First-principles data

With PBE+U, we obtain for VCoK2F8 (space group Cmme) a unit cell volume (Z = 4) of 735.4 Å³ and a volume per atom of 15.32 Å³.

With rigid-ion Morse (force field), we obtain for Ti3SrBa2O9 (space group P4mm) (remark: doubtful) a unit cell volume (Z = 1) of 188.6 Å³.

With r²SCAN, we obtain for Na3Ca2SbS6 (space group C2/m) a unit cell volume (24 atoms) of 537.1 Å³.

With r²SCAN, we obtain for TiNb4N5 (space group Amm2) a unit cell volume (20 atoms) of 212.5 Å³ and a volume per atom of 10.62 Å³.

Calculations on InWHf2 (space group P4/mmm) with optB88-vdW yield a unit cell volume of 80.29 Å³, a number of atoms in the cell of 4 and a volume per atom of 20.07 Å³.

With r²SCAN, we obtain for LaLu5N6 (space group C2/m) a unit cell volume of 340.5 Å³ and a number of formula units Z of 2.

Calculations on WTi2 (space group P-3m1) with OFR2 yield a unit cell volume (3 atoms) of 48.23 Å³.

Calculations on NbNi (space group P2_1/m) with AM05 yield a unit cell volume of 55.07 Å³ and a number of atoms in the cell of 4.

Calculations on NiFe2Nb3 (space group I4/mmm) with SevenNet-l3i5 (machine-learned potential) yield a unit cell volume of 350.0 Å³ and a number of atoms in the cell of 24.

Calculations on Ir2TiZrSb2 (space group P-4m2) with HSE06 yield a unit cell volume of 119.7 Å³ and a number of formula units Z of 1.

With PET-MAD-S 1.6 (machine-learned potential), we obtain for ZrBe5 (space group P6/mmm) a unit cell volume of 62.25 Å³ and a number of formula units Z of 1.

Calculations on Mo3TiS6Te2 (space group P3m1) with r²SCAN+D3(BJ) yield a unit cell volume (Z = 1) of 237.3 Å³ and a volume per atom of 19.78 Å³.

With r²SCAN+U, we obtain for Li6FeBr8 (space group I4/mmm) a unit cell volume of 658.2 Å³ and a number of atoms in the cell of 30.

With PBE, we obtain for Au2NaK (space group P4/mmm) a unit cell volume (4 atoms) of 107.6 Å³.

With LDA, we obtain for RbAgSiCl6 (space group P312) a unit cell volume of 239.0 Å³, a number of atoms in the cell of 9 and a volume per atom of 26.55 Å³.

With PBEsol, we obtain for zirconium titanate (space group P-42_1m) a unit cell volume of 138.1 Å³ and a number of atoms in the cell of 12.